Simulation summary

At the DFT-r2SCAN level, a self-trapped electron in BiMg2O2(PO4) (Pnma) shows an energy gain upon self-trapping of 0.45 eV, an energy level below the conduction band minimum of 1.67 eV, a lattice distortion energy of 1.22 eV and a hopping barrier of 0.12 eV.

At the r2SCAN+U level, Ca2CrAsO6 (P2_1/m, No. 11) shows a net magnetic moment μ of 0.00 μ_B/atom.

At the DFT-r2SCAN level, LaYPdPt (Amm2, No. 38) shows a Vzz at the Pd nucleus of 7.77 ×10²¹ V/m², a (Vxx − Vyy)/Vzz at the Pd site of 0.40, a Pd quadrupolar coupling constant CQ (absolute value) of 124 MHz and a highest-frequency Pd NQR line of 36.1 MHz.

According to DFT-r2SCAN, Ba2YbTaO6 (I4/m, No. 87) has a magnitude of the Yb spin magnetic moment with spin-orbit coupling of 0.86 μ_B and a total spin magnetization with SOC of 0.91 μB per formula unit.

At the r2SCAN shifted to the HSE06 gap level, BaCe2MnN4 (Cmcm, No. 63) shows a n(0) of 3.25, a high-frequency dielectric constant of 10.6, an index of refraction at 589 nm of 3.60, a double refraction at long wavelengths of 0.340, a refractive-index anisotropy at 589 nm of 0.291 and a direct absorption edge (α = 1 μm⁻¹) of 1.15 eV.

At the r2SCAN+U level, Ba7Mn(BO3)6 (R-3) (remark: without LO-TO splitting) shows a highest phonon wavenumber at q = 0 (without LO–TO splitting) of 1311 cm^-1.

At the DFT-PBEsol level, Zr4W (I4/m, No. 87) shows an elastic stiffness constant C33 of 196.6 GPa, an elastic stiffness constant C44 of 39.03 GPa, a Poisson's ratio from the Hill-averaged bulk and shear moduli of 0.327, a longitudinal sound speed in the polycrystalline material of 4.287 km s⁻¹, an aggregate shear-wave velocity VS of 2.175 km s⁻¹ and a Debye characteristic temperature from elastic data of 264.3 K.

According to DFT-r2SCAN, CsGaHP3O10 (P2/c) has an elastic tensor component C46 of -8.1 GPa.

At the DFT-r2SCAN level, Sc2Cu2Ga (P4/mbm, No. 127) shows an average QTAIM atomic volume of Sc of 11.3 Å3, an average QTAIM atomic volume of Cu of 19.2 Å3 and an average QTAIM atomic volume of Ga of 22.7 Å3.

At the r2SCAN + SOC level, Zn(NO3)2 (zinc(II) nitrate) (R3, No. 146) shows a spin-orbit-induced spin splitting in the valence band of 8 meV and a conduction-band spin splitting Δc of 0.00 meV.

According to DFT-r2SCAN, Ca2Mn2O2SeS (Cm) has an antiferromagnetic ordering temperature of 202 K, a TMF of 631 K, a Weiss constant θ of -687 K, a total magnon bandwidth W_mag of 65 meV and a spin-wave velocity along the fastest direction of 23 km s⁻¹.

At the DFT-r2SCAN level, Rh2HfAl (I4/mmm) shows a Vzz at the Rh nucleus of 0.81 ×10²¹ V/m², a (Vxx − Vyy)/Vzz at the Rh site of 0.00, a Vzz at the Hf nucleus of -1.07 ×10²¹ V/m², a (Vxx − Vyy)/Vzz at the Hf site of 0.00, a Hf quadrupolar coupling constant CQ (absolute value) of 87.5 MHz and a highest-frequency Hf NQR line of 18.7 MHz.

According to DFT-r2SCAN, FeRhPt2 (Cmmm) has a ρλ along the worst axis of 8.32 ×10⁻¹⁶ Ω m² and a transport spin polarization of 18 %.

At the DFT-r2SCAN level, Mg2CdPd3Zn2 (Immm, No. 71) shows a lowest zone-centre optic mode frequency (negative when imaginary) of 79.41 cm^-1.

At the DFT-r2SCAN level, TiPt2Zn (Pmmn, No. 59) shows an absorptive part of the interband relative permittivity at 3 eV of 18 and an absorptive part of the interband relative permittivity at 5 eV of 9.4.

According to MACE-MPA-0 (machine-learned potential), MnFeCo16 (C2/m) has a lowest zone-centre optic mode frequency (negative when imaginary) of 107.6 cm^-1.